Simulation summary

Crystal  Symmetry  Method  Result
MnP-type palladium monosilicide  -  r²SCAN  net moment 0.00 μB per atom
CdSi2As2  P1  r²SCAN  density 4.57 g/cm³; energy above competing phases 60 meV/atom; cohesive energy 3.33 eV/atom
Fe8Ge3O16  P1  r²SCAN+U  density 5.21 g/cm³; energy above competing phases 30 meV/atom
CSi3  Fmm2  PBEsol  density 2.623 g/cm³; mean distance to the nearest neighbour 1.920 Å; lattice constant a 3.256 Å; lattice constant b 8.938 Å; lattice constant c 8.378 Å; mean distance from the C site to its 4 nearest neighbours 1.920 Å